DFT results

- B1 Ba3 O3 Sb1 (P6$_{3}$/mmc): HSE06 calculated smallest direct gap 2.43 eV, calculated fundamental gap including spin–orbit effects 2.29 eV